{"compound": "Fe10CoNi", "space_group": "P-1", "method": "MEAM (force field)", "volume of the unit cell (12 atoms) [Å³]": 140.2}
{"compound": "Mg2Ti4CN", "space_group": "P-3m1", "method": "MACE-MPA-0 (machine-learned potential)", "conventional cell volume (8 atoms) [Å³]": 118.3}
{"compound": "Co1 Nd1 Si2", "space_group": "Cmcm", "method": "r2SCAN", "unit cell volume (16 atoms) [Å³]": 273.9}
{"compound": "Ag1 Te2 Y1", "space_group": "P3m1", "method": "PET-OMAD-S (machine-learned potential)", "cell volume (Z = 1) [Å³]": 122.1}
{"compound": "Mo1 Ti1 V2", "space_group": "Immm", "method": "PBEsol", "volume of the conventional unit cell [Å³]": 113.8, "number of formula units Z": 2, "volume per atom [Å³]": 14.22}
{"compound": "In1 O4 P1", "space_group": "F-43m", "method": "B3LYP", "unit cell volume (24 atoms) [Å³]": 541.0}
{"compound": "Pd5 Se1 Tl1", "space_group": "P4/mmm", "method": "r2SCAN", "unit-cell volume [Å³]": 118.1, "number of atoms in the cell": 7, "volume per atom [Å³]": 16.88}
{"compound": "Cu1 Pt1", "space_group": "I41/amd", "method": "r2SCAN", "unit cell volume [Å³]": 108.8, "number of atoms in the cell": 8}
{"compound": "Mg1 Sc5 Se6", "space_group": "C2/m", "method": "PET-OMat-S (machine-learned potential)", "cell volume (Z = 2) [Å³]": 496.3}
{"compound": "As1 Ir1 Mg1", "space_group": "P-62m", "method": "r2SCAN", "unit cell volume (9 atoms) [Å³]": 144.5, "volume per atom [Å³]": 16.05}
{"compound": "Cd3HgSe4", "space_group": "Pm-3m", "method": "HSE06", "cell volume V [Å³]": 185.0, "number of formula units Z": 1}
{"compound": "Ca1 Fe7 O12", "space_group": "Im-3", "method": "optPBE-vdW", "remark": "not the ground state", "unit-cell volume (Z = 2) [Å³]": 375.9, "volume per atom [Å³]": 9.397}
{"compound": "Ge3 Ir1 Pd3 Pt2", "space_group": "Pm", "method": "revTPSS", "unit cell volume [Å³]": 134.6, "number of atoms in the cell": 9}
{"compound": "C5H4N2O5Sr", "space_group": "P21/c", "method": "r2SCAN+rVV10", "unit cell volume (Z = 4) [Å³]": 662.3}
{"compound": "Ga1 Mg1 O4 Sc1", "space_group": "Imma", "method": "r2SCAN+U", "cell volume [Å³]": 312.2, "number of formula units Z": 4}
{"compound": "Lu1 Pb2 S4 Tl1", "space_group": "Cmmm", "method": "r2SCAN+rVV10", "cell volume V [Å³]": 407.4, "number of atoms in the cell": 16}
{"compound": "Ag2 Cl1 K2", "space_group": "P4/mmm", "method": "vdW-DF3-opt2", "unit cell volume (Z = 1) [Å³]": 137.1}
{"compound": "C1 Si2", "space_group": "Imma", "method": "PBEsol", "volume of the unit cell [Å³]": 145.4, "number of formula units Z": 4}
{"compound": "Cd1 Hf4 Pd1", "space_group": "C2/m", "method": "PBE", "conventional cell volume [Å³]": 249.5, "number of formula units Z": 2}
{"compound": "Ca3 N6 Ti2", "space_group": "C2/m", "method": "r2SCAN", "unit cell volume (Z = 2) [Å³]": 301.0}
{"compound": "KH2PO3S", "space_group": "Cm", "method": "HSE06", "unit-cell volume [Å³]": 236.4, "number of atoms in the cell": 16}
{"compound": "Cd1 La2 Pb1", "space_group": "Amm2", "method": "RPBE", "volume of the unit cell (Z = 2) [Å³]": 277.2}
{"compound": "CdGeP2 chalcopyrite", "method": "PET-MAD-S 1.6 (machine-learned potential)", "volume of the unit cell (16 atoms) [Å³]": 360.0, "volume per atom [Å³]": 22.50}
{"compound": "NaBrO3", "space_group": "P213", "method": "r2SCAN+D3", "cell volume V (20 atoms) [Å³]": 290.2}
{"compound": "Al2 Mg1 Pd1", "space_group": "Fm-3m", "method": "r2SCAN", "volume of the conventional unit cell [Å³]": 249.8, "number of atoms in the cell": 16}
{"compound": "HfCrC2", "space_group": "P4/mmm", "method": "PBEsol", "remark": "not the ground state", "unit-cell volume [Å³]": 42.01, "number of formula units Z": 1}
{"compound": "SnSi3", "space_group": "P3", "method": "GFN1-xTB (tight binding)", "cell volume [Å³]": 288.6, "number of atoms in the cell": 12}
{"compound": "beta-MgCl2", "space_group": "P-3m1", "method": "r2SCAN+D3(BJ)", "cell volume (Z = 1) [Å³]": 65.31, "volume per atom [Å³]": 21.77}
{"compound": "Co6 Ta1 Ti5", "space_group": "Cmmm", "method": "PBEsol", "cell volume V [Å³]": 308.7, "number of atoms in the cell": 24}
{"compound": "VMo2O8", "space_group": "P-3m1", "method": "PBEsol", "unit-cell volume (Z = 1) [Å³]": 166.2}
{"compound": "TiNiSb", "space_group": "F-43m", "method": "PBE", "conventional cell volume (12 atoms) [Å³]": 210.8}
{"compound": "Hf5 Sn4", "space_group": "P63/mcm", "method": "r2SCAN", "volume of the unit cell (Z = 2) [Å³]": 388.4}